ordered Mg0.5Hg0.25Cd0.25S [I-42m, No. 121], Hg monovacancy
functional: r2SCAN with HSE06 band edges
remark: further charges may be stable
(4+/2+) charge transition level above the VBM: 0.08 eV
(4+/2+) charge transition level below the CBM: 2.50 eV
(−/2−) charge transition level above the VBM: 1.53 eV
(−/2−) charge transition level below the CBM: 1.05 eV

glassy Si0.3333O0.6667, Mn at the Si position, mean value for the sites sampled
functional: hybrid DFT (HSE06)
remark: this method failed its lab check; a learned potential made the glass; HSE06 spreads holes too much in silica
(+/0) charge transition level above the VBM: 1.25 eV
(+/0) charge transition level below the CBM: 6.24 eV
(0/−) charge transition level above the VBM: 3.38 eV
(0/−) charge transition level below the CBM: 4.11 eV
(−/2−) charge transition level above the VBM: 5.98 eV
(−/2−) charge transition level below the CBM: 1.51 eV

cubic yttria, Si at the Y position neighboring an interstitial H atom
functional: DFT (r2SCAN)
remark: Si_Y–H_i(-2) has rearranged away from the named sites
(0/2−) charge transition level above the VBM: 4.14 eV

Sm2O2(CN2) [P-3m1], O on N's site
functional: r2SCAN with HSE06 band edges
remark: 4f levels left out
(+/−) charge transition level above the VBM: 3.06 eV
(+/−) charge transition level below the CBM: 1.99 eV

cinnabar (mercuric sulfide) [P3221, No. 154], O at the S position
functional: hybrid DFT (HSE06)
(2+/0) charge transition level above the VBM: 0.53 eV
(2+/0) charge transition level below the CBM: 1.73 eV

alpha-magnesium antimonide, Li at the Mg position, 1a position with (x, y, z) = (0, 0, 0)
functional: DD-RSH-CAM
(0/−) charge transition level above the VBM: 0.00 eV
(0/−) charge transition level below the CBM: 0.62 eV

chalcopyrite AgInS2 [I-42d], Tm on Ag's site
functional: r2SCAN with HSE06 band edges
remark: further charges may be stable; 4f levels left out
(2+/+) charge transition level above the VBM: 1.38 eV
(2+/+) charge transition level below the CBM: 0.09 eV
(+/0) charge transition level above the VBM: 1.44 eV
(+/0) charge transition level below the CBM: 0.02 eV

ZnAlON [Pmc21, No. 26], Li at the Zn position
functional: DD-RSH-CAM
remark: further charges may be stable
(0/−) charge transition level above the VBM: 1.81 eV
(0/−) charge transition level below the CBM: 2.65 eV